r²SCAN run on indium zirconium bromide In2ZrBr6 (space group Fm-3m, no. 225) finished: enthalpy of formation = -1.25 eV/atom
GGA-PBE run on Ti2PTe2 (space group R-3m) finished: enthalpy of formation = -0.93 eV/atom
r²SCAN run on copper titanium telluride Cu4TiTe4 (space group R3m, no. 160) finished: enthalpy of formation = -0.35 eV/atom
GGA-PBE run on CsGaS4Si (space group I222, no. 23) finished: enthalpy of formation = -0.97 eV/atom
r²SCAN run on Ti4CNH2 (space group R-3m) finished: enthalpy of formation = -1.00 eV/atom
r²SCAN run on cerium osmium boride Ce2Os6B (space group Fm-3m, no. 225) finished: enthalpy of formation = -0.04 eV/atom
r2SCAN+rVV10 run on cesium tungsten manganese arsenide Cs2WMn2As4 (space group P42/nnm, no. 134) finished: enthalpy of formation = -0.44 eV/atom
r2SCAN+rVV10 run on sodium copper manganese oxide NaCuMn2O6 (space group P63/mcm, no. 193) finished: enthalpy of formation = -1.72 eV/atom